{"compound": "MgGaAlSe4", "space_group": "I-4, no. 82", "system": "electrons as charge carriers", "method": "HSE06+SOC", "maximum power factor divided by relaxation time at 300 K with a Seebeck coefficient magnitude of at least 100 μV/K [×10¹⁰ W/(m K² s)]": 2.0, "maximum power factor divided by relaxation time at 600 K with a Seebeck coefficient magnitude of at least 100 μV/K [×10¹⁰ W/(m K² s)]": 5.8}
{"compound": "ZrNbO4F", "space_group": "P222_1, no. 17", "system": "electrons as charge carriers", "method": "HSE06+SOC", "maximum PF/τ at 300 K [×10¹⁰ W/(m K² s)]": 14, "maximum PF/τ at 600 K [×10¹⁰ W/(m K² s)]": 32, "maximum PF/τ at 900 K [×10¹⁰ W/(m K² s)]": 45}